Simulation summary

Task: estimate the r2SCAN with HSE06 band edges result for an aluminum atom occupying a germanium lattice site (AlGe) in clinopyroxene CaMgGe2O6 (remark: further charges may be stable).
Answer: zero phonon line (electron capture at charge 0) 3.76 eV